Calculated properties

PBEsol run on Na2UO4 (I4/mmm) (remark: without LO-TO splitting) finished: highest-frequency Γ mode without LO–TO splitting = 729 cm⁻¹
PET-OMat-S (machine-learned potential) run on BaNiLiGa (R3m) (remark: without LO-TO splitting) finished: highest-frequency Γ mode without LO–TO splitting = 393 cm⁻¹
r2SCAN with HSE06 band edges run on SrCa(CO₃)₂ (Pmc2₁), F_O defect, site 2b at 0.5 0.15 0.88, in the growth that favours it most finished: E_form at the VBM (q = +1) = -1.03 eV, E_form at the VBM (q = 0) = 2.58 eV, E_form at the VBM (q = -1) = 6.49 eV
r2SCAN+rVV10 run on K3AuSe2 (R-3c) finished: B/G = 2.48, speed of sound (longitudinal) = 2.88 km/s, transverse wave speed cT = 1.48 km/s, mean sound speed = 1.65 km/s, Debye temperature θD = 152 K, minimum lattice thermal conductivity = 0.31 W/mK
r2SCAN run on Hf₅Ge₀.₇₅Sn₂.₂₅ (P6₃/mcm), disordered solid solution finished: formation energy per atom = -0.49 eV atom⁻¹
HSE06 run on La3RhGe2 (Pnma) finished: theoretical band gap Eg = 0.00 eV
r2SCAN+U run on La4Cu3MoO12 (P21/m) (remark: without scattering by spins) finished: κph,a (300 K, r2SCAN+U BTE) = 1.47 W/mK, r2SCAN+U phonon thermal conductivity in the b direction at 300 K from the Boltzmann transport equation = 2.24 W/mK, c-axis lattice thermal conductivity at 300 K from the Boltzmann transport equation with r2SCAN+U = 1.65 W/mK, largest principal value of the r2SCAN+U BTE lattice thermal conductivity tensor at 300 K = 2.24 W/mK, average lattice thermal conductivity of the isotopically pure crystal at 300 K (BTE, r2SCAN+U) = 1.79 W/mK
r2SCAN+rVV10 run on In₁₁Ge₁₁Te₇₈ glass (at.%) (remark: a learned potential made the glass) finished: mass density (ρ) = 5.639 g/cm3, elastic modulus (E) = 20.830 GPa, mean coordination number ⟨r⟩ = 2.698, mean bond length ⟨d⟩ = 2.792 Å, formation energy relative to the pure elements = -0.027 eV atom⁻¹